Simulation summary

Formula	Symmetry	Theory	Result
Ca2YCu2Al7	R-3m	DFT-r2SCAN	unscreened plasma energy of free electrons 4.19 eV; least unscreened plasma energy over polarisations 3.34 eV; lowest plasmon 14.01 eV; plasmonic quality −ε1/ε2 at 633 nm 0.07; sunlight absorbed by an opaque piece 37 %; daylight through a 10 nm film 18 %
Al4IrRuNi2	R-3m	DFT-r2SCAN	unscreened plasma energy of free electrons 5.57 eV; least unscreened plasma energy over polarisations 5.42 eV; lowest plasmon 20.56 eV; plasmonic quality −ε1/ε2 at 633 nm 0.18; sunlight absorbed by an opaque piece 41 %; daylight through a 10 nm film 35 %
Ir2NiY4	R-3m	DFT-r2SCAN	unscreened plasma energy of free electrons 4.14 eV; least unscreened plasma energy over polarisations 3.95 eV; lowest plasmon 10.81 eV; plasmonic quality −ε1/ε2 at 633 nm 0.18; sunlight absorbed by an opaque piece 46 %; daylight through a 10 nm film 35 %
InPt2Sb	P-6m2	DFT-r2SCAN	unscreened plasma energy of free electrons 6.61 eV; least unscreened plasma energy over polarisations 4.58 eV; lowest plasmon 14.61 eV; plasmonic quality −ε1/ε2 at 633 nm 0.47; sunlight absorbed by an opaque piece 38 %
Rh2TaZr	Amm2	DFT-r2SCAN	unscreened plasma energy of free electrons 4.09 eV; least unscreened plasma energy over polarisations 2.93 eV; lowest plasmon 12.94 eV; sunlight absorbed by an opaque piece 43 %; daylight through a 10 nm film 19 %; width of hyperbolic range 0.00 eV
CdRh2La2	P4/mbm	DFT-r2SCAN	unscreened plasma energy of free electrons 2.69 eV; least unscreened plasma energy over polarisations 2.49 eV; lowest plasmon 11.16 eV; plasmonic quality −ε1/ε2 at 633 nm 0.11; sunlight absorbed by an opaque piece 41 %; daylight through a 10 nm film 21 %
Y2Cu3Ga5	Ibam	DFT-r2SCAN	unscreened plasma energy of free electrons 4.87 eV; least unscreened plasma energy over polarisations 4.64 eV; lowest plasmon 14.22 eV; sunlight absorbed by an opaque piece 39 %; daylight through a 10 nm film 26 %; width of hyperbolic range 0.00 eV
SnRh2	Pnma	DFT-r2SCAN	unscreened plasma energy of free electrons 2.91 eV; least unscreened plasma energy over polarisations 2.56 eV; lowest plasmon 20.41 eV; plasmonic quality −ε1/ε2 at 633 nm 0.33; sunlight absorbed by an opaque piece 39 %; daylight through a 10 nm film 24 %
In4PtRuSr2	Amm2	DFT-r2SCAN	unscreened plasma energy of free electrons 3.85 eV; least unscreened plasma energy over polarisations 2.65 eV; lowest plasmon 11.81 eV; plasmonic quality −ε1/ε2 at 633 nm 0.09; sunlight absorbed by an opaque piece 42 %; daylight through a 10 nm film 32 %
Zn7Ni4Y3	C2/m	DFT-r2SCAN	unscreened plasma energy of free electrons 3.69 eV; least unscreened plasma energy over polarisations 2.87 eV; lowest plasmon 13.41 eV; plasmonic quality −ε1/ε2 at 633 nm 0.37; sunlight absorbed by an opaque piece 35 %; daylight through a 10 nm film 24 %
Nb2V3W2	C2/m	DFT-r2SCAN	unscreened plasma energy of free electrons 5.22 eV; least unscreened plasma energy over polarisations 4.81 eV; lowest plasmon 10.72 eV; plasmonic quality −ε1/ε2 at 633 nm 0.13; sunlight absorbed by an opaque piece 33 %; daylight through a 10 nm film 17 %
Ni5GaSi	P4/mmm	DFT-r2SCAN	unscreened plasma energy of free electrons 4.07 eV; least unscreened plasma energy over polarisations 3.76 eV; lowest plasmon 17.28 eV; plasmonic quality −ε1/ε2 at 633 nm 0.68; sunlight absorbed by an opaque piece 35 %; daylight through a 10 nm film 27 %
Pd6Au5Ga	Immm	DFT-r2SCAN	unscreened plasma energy of free electrons 5.51 eV; plasmonic quality −ε1/ε2 at 633 nm 0.48; sunlight absorbed by an opaque piece 36 %; daylight through a 10 nm film 27 %; width of hyperbolic range 0.00 eV; mean interband ε2 from 800 to 2500 nm 31
RhZr	Cmcm	DFT-r2SCAN	unscreened plasma energy of free electrons 4.49 eV; least unscreened plasma energy over polarisations 3.43 eV; lowest plasmon 10.26 eV; sunlight absorbed by an opaque piece 43 %; daylight through a 10 nm film 21 %; width of hyperbolic range 0.00 eV
Cd16Au7Na6	Fm-3m	DFT-r2SCAN	unscreened plasma energy of free electrons 3.99 eV; lowest plasmon 7.48 eV; plasmonic quality −ε1/ε2 at 633 nm 1.0; sunlight absorbed by an opaque piece 23 %; daylight through a 10 nm film 23 %; mean interband ε2 from 800 to 2500 nm 51
Zn3PtHf4	Pmm2	DFT-r2SCAN	unscreened plasma energy of free electrons 3.32 eV; least unscreened plasma energy over polarisations 1.90 eV; lowest plasmon 15.07 eV; plasmonic quality −ε1/ε2 at 633 nm 0.29; sunlight absorbed by an opaque piece 42 %; daylight through a 10 nm film 35 %
Pr2CBr	P63/mmc	DFT-r2SCAN	unscreened plasma energy of free electrons 3.35 eV; least unscreened plasma energy over polarisations 0.49 eV; lowest plasmon 10.02 eV; interband onset 0.92 eV; sunlight absorbed by an opaque piece 65 %; daylight through a 10 nm film 52 %
Ta4BS5	C2/m	DFT-r2SCAN	unscreened plasma energy of free electrons 2.52 eV; least unscreened plasma energy over polarisations 0.79 eV; lowest plasmon 1.14 eV; width of clear window above plasmon 0.00 eV; sunlight absorbed by an opaque piece 57 %; daylight through a 10 nm film 26 %
Ag4MgLa3	P4/mmm	DFT-r2SCAN	unscreened plasma energy of free electrons 4.34 eV; least unscreened plasma energy over polarisations 3.79 eV; lowest plasmon 10.29 eV; plasmonic quality −ε1/ε2 at 633 nm 0.53; sunlight absorbed by an opaque piece 35 %; daylight through a 10 nm film 33 %
Ni6Sc12P	Im-3	DFT-r2SCAN	unscreened plasma energy of free electrons 1.73 eV; lowest plasmon 13.64 eV; sunlight absorbed by an opaque piece 46 %; daylight through a 10 nm film 24 %; mean interband ε2 from 800 to 2500 nm 36
Ag3Au2Zn8	R-3m	DFT-r2SCAN	unscreened plasma energy of free electrons 5.91 eV; least unscreened plasma energy over polarisations 5.70 eV; lowest plasmon 9.89 eV; plasmonic quality −ε1/ε2 at 633 nm 0.63; sunlight absorbed by an opaque piece 27 %; daylight through a 10 nm film 17 %
ZnAu3Zr	C2/m	DFT-r2SCAN	unscreened plasma energy of free electrons 3.94 eV; least unscreened plasma energy over polarisations 2.77 eV; lowest plasmon 11.87 eV; sunlight absorbed by an opaque piece 44 %; daylight through a 10 nm film 21 %; width of hyperbolic range 0.00 eV
NiCoP	Pnma	DFT-r2SCAN	unscreened plasma energy of free electrons 2.31 eV; least unscreened plasma energy over polarisations 2.26 eV; lowest plasmon 22.38 eV; sunlight absorbed by an opaque piece 46 %; daylight through a 10 nm film 24 %; width of hyperbolic range 0.00 eV
Y6BiP3Se2	C2/m	DFT-r2SCAN	unscreened plasma energy of free electrons 3.76 eV; least unscreened plasma energy over polarisations 3.28 eV; lowest plasmon 16.24 eV; sunlight absorbed by an opaque piece 64 %; daylight through a 10 nm film 55 %; width of hyperbolic range 0.07 eV
AlNi2Y6	Immm	DFT-r2SCAN	unscreened plasma energy of free electrons 1.64 eV; least unscreened plasma energy over polarisations 1.48 eV; lowest plasmon 12.64 eV; plasmonic quality −ε1/ε2 at 633 nm 0.27; sunlight absorbed by an opaque piece 43 %; daylight through a 10 nm film 29 %
IrBa4I2Br	P2/m	r²SCAN+rVV10	unscreened plasma energy of free electrons 2.24 eV; least unscreened plasma energy over polarisations 0.88 eV; lowest plasmon 1.52 eV; width of clear window above plasmon 0.17 eV; sunlight absorbed by an opaque piece 72 %; daylight through a 10 nm film 67 %
Mo2WNb2	Cmcm	DFT-r2SCAN	unscreened plasma energy of free electrons 7.14 eV; least unscreened plasma energy over polarisations 5.99 eV; lowest plasmon 10.79 eV; plasmonic quality −ε1/ε2 at 633 nm 0.17; sunlight absorbed by an opaque piece 33 %; daylight through a 10 nm film 17 %
Ga2Au3Pd	C2/m	DFT-r2SCAN	unscreened plasma energy of free electrons 5.54 eV; least unscreened plasma energy over polarisations 5.00 eV; plasmonic quality −ε1/ε2 at 633 nm 0.90; sunlight absorbed by an opaque piece 29 %; daylight through a 10 nm film 27 %; width of hyperbolic range 0.00 eV
PtPdMg	Pnma	DFT-r2SCAN	unscreened plasma energy of free electrons 4.33 eV; least unscreened plasma energy over polarisations 3.93 eV; plasmonic quality −ε1/ε2 at 633 nm 0.32; sunlight absorbed by an opaque piece 38 %; daylight through a 10 nm film 25 %; width of hyperbolic range 0.00 eV
Ni9IrGa2	P4/mmm	DFT-r2SCAN	unscreened plasma energy of free electrons 4.46 eV; least unscreened plasma energy over polarisations 4.10 eV; lowest plasmon 16.35 eV; plasmonic quality −ε1/ε2 at 633 nm 0.49; sunlight absorbed by an opaque piece 31 %; daylight through a 10 nm film 19 %
ZnZrGe2	P4/nmm	DFT-r2SCAN	unscreened plasma energy of free electrons 2.80 eV; least unscreened plasma energy over polarisations 1.63 eV; lowest plasmon 17.31 eV; sunlight absorbed by an opaque piece 43 %; daylight through a 10 nm film 19 %; width of hyperbolic range 0.00 eV
Zr3GeO	Cmcm	DFT-r2SCAN	unscreened plasma energy of free electrons 3.01 eV; least unscreened plasma energy over polarisations 2.03 eV; lowest plasmon 17.28 eV; sunlight absorbed by an opaque piece 45 %; daylight through a 10 nm film 24 %; width of hyperbolic range 0.00 eV